CdCaCs2As2 in P-4m2 by r2SCAN+rVV10 -> energy above hull 0.0 meV/atom, cohesive energy 2.74 eV/atom, density 4.78 g/cm³
ordered CuBSe0.5S1.5 in C2 by DFT (r2SCAN) -> energy above hull 21 meV/atom, cohesive energy 4.32 eV/atom, density 4.57 g/cm³